{"compound": "orthorhombic yttrium gallium hydride (YGaH2)", "space_group": "No. 63", "method": "DFT-r2SCAN", "formation energy per atom [eV/atom]": -0.6}
{"compound": "orthorhombic NaSiBO4", "space_group": "No. 29", "method": "DFT-r2SCAN", "formation energy per atom [eV/atom]": -2.7}
{"compound": "rhombohedral lithium gadolinium selenide (LiGdSe2)", "space_group": "No. 166", "method": "DFT-r2SCAN", "formation energy per atom [eV/atom]": -1.9}
{"compound": "orthorhombic lithium germanide (Li5Ge2)", "space_group": "No. 71", "method": "DFT-PBE", "formation energy per atom [eV/atom]": -0.3}
{"compound": "tetragonal sodium silver telluride (Na5AgTe3)", "space_group": "No. 119", "method": "r2SCAN+rVV10", "formation energy per atom [eV/atom]": -0.9}
{"compound": "Z phase (NbCrN)", "method": "DFT-PBEsol", "formation energy per atom [eV/atom]": -0.9}
{"compound": "tetragonal zirconium silicon selenide (ZrSiSe)", "space_group": "No. 129", "method": "DFT-PBEsol", "formation energy per atom [eV/atom]": -1.2}
{"compound": "Na4SrCaV8O24", "space_group": "P422", "method": "r2SCAN+rVV10", "remark": "doubtful: it includes the strain energy of another functional's geometry", "formation energy per atom [eV/atom]": -2.7}